Calculated properties

Calculations on SrMgGa (C2/m) with r2SCAN meta-GGA yield a cell volume per atom of 27.9 Å³ per atom. With r2SCAN+rVV10, we obtain for monoclinic LaGaI₄ (C2/m) a calculated band gap of 1.78 eV. With r2SCAN+rVV10, we obtain for a tetragonal YB₄(001)/tetragonal Sr₄As₂O(001) junction a minimum interfacial distance of 2.04 angstrom and an interface dipole barrier of 1.10 eV. Calculations on tetragonal Sc₅ZrIn₄ (P4/mmm) with r2SCAN meta-GGA yield a reflectivity for light of wavelength 450 nm of 50 %, a reflectivity for light of wavelength 550 nm of 48 %, a reflectivity for light of wavelength 633 nm of 47 % and a reflectivity for light of wavelength 650 nm of 47 %. Calculations on a (001) slab of tetragonal VRu₃Ge₂ (P4/nmm) with r2SCAN meta-GGA yield an E_surf of 1.16 J/m^2. With HSE06 hybrid DFT, we obtain for orthorhombic Cs₂PtI₂Br₂ (Pmm2) a heat of formation of -1.30 eV/atom. Calculations on monoclinic TlUO₃Cl (P2₁/m) with r2SCAN+rVV10 yield an electron density-of-states effective mass of 23 m_e, an electron effective density of states (Nc) at 300 K of 2.7e+21 per cm³, a splitting between the lowest and second-lowest conduction bands of 0.00 eV, an effective mass of holes of 4.3 m_e, an effective hole mass for density of states calculations of 3.6 m_e and an effective density of states at the valence band edge at 300 K of 1.7e+20 per cm³. Calculations on hexagonal Al₇C₃N₃ (P6₃mc) with HSE06 hybrid DFT yield a calculated band gap of 0.00 eV. Calculations on trigonal AgCoScCl₆ (P3̄1c) with r2SCAN+U yield an electron density-of-states effective mass of 19 m_e, an electron effective density of states (Nc) at 300 K of 2e+21 per cm³, a spacing of the two lowest conduction bands in the spin channel of the CBM of 0.53 eV, an effective mass of holes of 2.9 m_e, an effective hole mass for density of states calculations of 6.2 m_e and an effective density of states at the valence band edge at 300 K of 3.9e+20 per cm³. Calculations on monoclinic Sc₂Al₂GeO₈ (C2/m) with rigid-ion Morse (force field) yield a highest phonon frequency at q = 0 for the cell used in the calculation of 887.2 1/cm. With r2SCAN+rVV10, we obtain for monoclinic KNaAuP (P2₁/m) a cell volume per atom of 24.2 Å³ per atom. Calculations on the Be_Sn defect in chalcopyrite BeSnP₂ with r2SCAN with HSE06 band edges (remark: further charges may be stable) yield a number of unpaired electrons (q = -1) of 1 and a number of unpaired electrons (q = -2) of 0.00.